{"compound": "BaNi3As2", "space_group": "#12", "method": "r2SCAN", "interband ε_2 at 3 eV": 7.1, "interband ε_2 at 5 eV": 6.2}